r²SCAN run on CeRhZn (Pnma) finished: net magnetic moment μ = 0.00 μB per atom
r²SCAN run on Ba2CuAuO4 (P4/mmm), -2% biaxial strain in the (100) plane finished: net magnetic moment μ = 0.06 μB per atom
r²SCAN run on Ruddlesden-Popper Sr3Cr2O7 finished: net magnetic moment μ = 0.00 μB per atom
r²SCAN run on YSiBr5 (P21/m) finished: net magnetic moment μ = 0.00 μB per atom
r²SCAN run on BaVNiAs2 (I-4m2), on the lattice of BaVNiP2 finished: net magnetic moment μ = 0.23 μB per atom
r2SCAN+U+rVV10 run on K2AgCu2Cl6 (C2/m) finished: net magnetic moment μ = 0.00 μB per atom
r2SCAN+rVV10 run on BaAu2Sb2 (P21/m) finished: net magnetic moment μ = 0.00 μB per atom
r2SCAN+U+rVV10 run on Li2VI4 (Cmmm) finished: net magnetic moment μ = 0.00 μB per atom
r2SCAN+rVV10 run on BiScTeO6 (P-31c) finished: net magnetic moment μ = 0.00 μB per atom
r²SCAN run on garnet-type Na3Ga3Te2O12 finished: net magnetic moment μ = 0.00 μB per atom
r2SCAN+U+rVV10 run on ordered TiI1.5Cl1.5 (Pm) finished: net magnetic moment μ = 0.00 μB per atom
r2SCAN+U run on Mg30MnFeO32 (P4/mmm) finished: net magnetic moment μ = 0.02 μB per atom